Calculated properties

| compound | space group | case | theory | remark | result |
|---|---|---|---|---|---|
| Cu<sub>3</sub>AsSe<sub>3</sub>S | R3m | - | HSE12s | - | density of electronic states g(E) within roughly 0.2 eV on either side of the Fermi level 0.118 states/eV per atom |
| bulk 2H-WS<sub>2</sub> | - | Fe diffusing interstitially, q=+1, unpaired electrons: 3 | DFT-HSE06 | this method missed its lab check | migration barrier in the (0 0 1) plane 0.39 eV |
| CeNi<sub>9</sub>Si<sub>4</sub> | I4/mcm | - | DFT-r2SCAN | - | L* value 77; a* coordinate in CIELAB color space 0.00; CIELAB yellow-blue coordinate b* 7; C* value in CIELAB color space 7 |
| KCuO | I4/mmm | -1.5% biaxial strain in the (001) plane | DFT-r2SCAN | - | calculated bandgap 1.6 eV |
| body-centered cubic W(111) with a rutile-type RuO<sub>2</sub>(100) overlayer, coincidence cell 4 | - | - | r²SCAN+rVV10 | - | ideal work of separation 4.48 J/m2; minimum interfacial distance 1.90 Å; contact potential difference 1.55 eV |
| HoMoC<sub>2</sub> | Pnma | - | DFT-r2SCAN | - | interband contribution to ε<sub>2</sub> at 3 eV 14; interband contribution to ε<sub>2</sub> at 5 eV 9.3 |
| BaAu2GaSi | P4/nmm | - | DFT-r2SCAN | - | E<sub>form</sub> -0.6 eV per atom |
| MnGaAlSe4 | I-4 | - | r²SCAN+rVV10 and HSE06 | - | wavenumber of the most intense infrared band 346 cm^-1; infrared intensity I<sub>IR</sub> of the strongest IR-active phonon 640 km/mol; total intensity of the IR-active modes 1715 km/mol; highest polar longitudinal optical phonon frequency 385 cm^-1 |
| TlSbTeSe | R3m | - | r²SCAN+rVV10 | - | electron DOS effective mass 0.11 m₀; conduction-band effective DOS at 300 K 8.5e+17 cm^-3; E<sub>CB2</sub> − E<sub>CB1</sub> 0.81 eV; valence-band hole effective mass 0.14 m₀; hole density-of-states effective mass 0.12 m₀; effective density of states in the valence band at 300 K 1e+18 cm^-3 |
| baddeleyite-type TaON | - | - | DFT-r2SCAN | - | Tr(ε<sub>∞</sub>)/3 7.90; average static dielectric constant 24.7; mean polar phonon frequency 86 meV; average phonon energy 52 meV |
| Na<sub>2</sub>SrCaF<sub>8</sub> | Imm2 | - | DFT-HSE06 | - | calculated bandgap 0.0 eV |
| Sr<sub>4</sub>Rh | Fdd2 | - | DFT-r2SCAN | - | free-carrier plasma frequency 2.28 eV; rms band velocity at the Fermi level 3.82 ×10⁵ m/s; resistivity–mean free path product (ρλ) 38.4 ×10⁻¹⁶ Ω m²; ω<sub>p</sub>,min 2.00 eV; maximum plasma frequency 2.49 eV; figure of merit ρλ along the optimal transport axis 34.4 ×10⁻¹⁶ Ω m² |
| NaCoH<sub>2</sub>BP<sub>2</sub>O<sub>9</sub> | P2<sub>1</sub>/c | - | r²SCAN+U | - | P 3p electron count per atom (filled states) 1.1; occupied P 3p band centre relative to the VBM -6.27 eV; O 2p electron count per atom (filled states) 5.0; occupied O 2p band centre relative to the VBM -4.02 eV |
| V<sub>6</sub>NiPd | Pm-3 | - | DFT-r2SCAN | - | E<sub>form</sub> -0.2 eV per atom |
| Ag<sub>2</sub>FeAlO<sub>4</sub> | P-3m1 | - | r²SCAN+U | - | EFG tensor eigenvalue V<sub>zz</sub> for Ag -17.4 ×10²¹ V/m²; (V<sub>xx</sub> − V<sub>yy</sub>)/V<sub>zz</sub> at the Ag site 0.00; EFG tensor eigenvalue V<sub>zz</sub> for Fe 2.01 ×10²¹ V/m²; (V<sub>xx</sub> − V<sub>yy</sub>)/V<sub>zz</sub> at the Fe site 0.04; EFG tensor eigenvalue V<sub>zz</sub> for Al 1.40 ×10²¹ V/m²; (V<sub>xx</sub> − V<sub>yy</sub>)/V<sub>zz</sub> at the Al site 0.02 |
| largely disordered LaW/HfSiO<sub>4</sub> | - | - | r²SCAN with HSE06 band edges | a learned potential made the glass; doubtful | p-type Schottky barrier height 5.09 eV |